DFT results

[DFT-PBEsol] MgSc₂ZrO (P4/mmm): bulk modulus = 103 GPa
[DFT-HSE06] Hg₂SnSiP₄ (I-4): magnetic moment = 0.00 μB/atom
[DFT-HSE06] K2NiF4-type Rb₂ZnF₄: calculated band gap = 6.73 eV
[DFT-r2SCAN] MgSn(SO₄)₂ (C2/m): electrons per atom (filled shells, Sn 5s) = 1.9, band centre from the valence band top (filled shells, Sn 5s) = -3.31 eV, electrons per atom (filled shells, Sn 5p) = 0.8, band centre from the valence band top (filled shells, Sn 5p) = -4.68 eV, electrons per atom (filled shells, S 3p) = 1.2, band centre from the valence band top (filled shells, S 3p) = -6.75 eV
[DFT-r2SCAN] MgNb₂Rh₃ (110) (P4/mmm), 8.2 Å film: work function = 4.42 eV
[DFT-r2SCAN] a-In₂O₃-SiO₂ (30.5 mol% SiO₂, balance In₂O₃) (remark: a learned potential made the glass): static dielectric constant = 14.287
[DFT-r2SCAN] TaNbCo₃Cu (R3m) (remark: doubtful: a missing or small moment may come from starting with too little spin, or none): volume = 12.6 Å³/atom
[DFT-r2SCAN] Ti₃TaSn₂ (P-3m1): volume = 18.2 Å³/atom
[r²SCAN+rVV10] tetragonal InGaP₂(100) [zincblende (110)] covered by SiO₂(100) [I-42d]: shortest distance across = 1.83 Å
[r²SCAN + SOC] AgCd₂AlO₄ (I-42m) (remark: The undoped crystal's own electrons and holes change the coefficient by 10 μV/K or more up to 10¹⁸ per cm³ at 300 K, up to 10²⁰ at 600 K and up to 10²⁰ at 900 K, and the second set's often at heavier doping and lower temperature too. Those values, of which some even have their sign reversed, hang on the gap, and on giving electrons and holes the same relaxation time. r2SCAN usually makes a gap too narrow. HSE06 gives these bands a gap of 1.34 eV): undoped conductivity over relaxation time (300 K) = 0.033 ×10¹⁸ per Ω m s, undoped conductivity over relaxation time (600 K) = 0.88 ×10¹⁸ per Ω m s, undoped conductivity over relaxation time (900 K) = 3.0 ×10¹⁸ per Ω m s
[DFT-r2SCAN] Rh₅AuAl₄ (P4/mmm) (remark: metallic, and in good metals electrons carry most of the heat): bulk over shear modulus = 2.08, longitudinal sound speed = 5.85 km/s, transverse sound speed = 3.17 km/s, mean sound speed = 3.53 km/s, Debye temperature = 439 K, minimum lattice thermal conductivity = 1.2 W/(m K)
[DFT-r2SCAN] WMnRu₂ (Fm-3m): plasma frequency = 3.69 eV, rms Fermi velocity = 5.73 ×10⁵ m/s, resistivity times mean free path = 22.0 ×10⁻¹⁶ Ω m², spin polarisation of current = -19 %
[r²SCAN+U] Ti₄V₂O₉ (Cc): formation energy = -2.98 eV/atom
[DFT-r2SCAN] Dy₆Zn₂₃ (Fm-3m): reflectance (450 nm) = 58 %, reflectance (550 nm) = 59 %, reflectance (633 nm) = 60 %, reflectance (650 nm) = 60 %
[DFT-r2SCAN] LaPd₄Pt₂ (I4/mmm): bulk modulus = 163 GPa
[HSE06 + SOC] ThReB₄ (Cmmm): undoped Seebeck coefficient (a, 300 K) = -6 μV/K, undoped Seebeck coefficient (a, 600 K) = -11 μV/K, undoped Seebeck coefficient (a, 900 K) = -15 μV/K, undoped Seebeck coefficient (b, 300 K) = -1 μV/K, undoped Seebeck coefficient (b, 600 K) = 0 μV/K, undoped Seebeck coefficient (b, 900 K) = 1 μV/K